First-principles data

Ga3S7 (space group #8) by r2SCAN+rVV10 => cell volume V 3696 Å³, number of formula units Z 16
Zn3MgCa2O6 (space group #146) by GGA-PBE => conventional cell volume (hexagonal axes) 502.1 Å³, number of atoms in the cell 36
AlInAsSb (space group #25) by PET-OMat-S (machine-learned potential) => volume of the unit cell (4 atoms) 118.7 Å³
gamma-Ge3N4 by PET-OMat-S (machine-learned potential) => cell volume V 573.3 Å³, number of formula units Z 8
Ti5VNi4 (space group P4/m) by r²SCAN => unit cell volume (10 atoms) 137.9 Å³
C6H14N4O6 (space group P21/c) by HSE06+D3 => volume of the unit cell (Z = 2) 516.2 Å³
UW4Te11O48 (space group P-1) by r2SCANh => unit-cell volume (64 atoms) 765.4 Å³
SbF3 (space group #40) by BEEF-vdW => conventional cell volume (16 atoms) 300.0 Å³
ordered Zr0.5Ti0.5Si2 (space group #22) by GGA-PBEsol => unit cell volume (24 atoms) 362.4 Å³
Pd3PtAg4 (space group C222) by r²SCAN => unit cell volume 256.5 Å³, number of atoms in the cell 16
ZnRa2F6 (space group #164) by GGA-PBEsol => cell volume (9 atoms) 136.8 Å³
Sn2CdSrP4 (space group #82) by r2SCAN+D3(BJ)-ATM => conventional cell volume (Z = 2) 439.4 Å³, volume per atom 27.46 Å³